Calculated properties

Task: estimate the DFT (r2SCAN) result for Fe-57 Moessbauer spectrometry of tetragonal LaFeCoP2 (space group I-4m2, No. 119).
Answer: isomer shift against α-iron (Fe) 0.16 mm/s, quadrupole splitting (Fe) -0.30 mm/s, field gradient Vzz (Fe) -1.81 ×10²¹ V/m² and field gradient's asymmetry (Fe) 0.00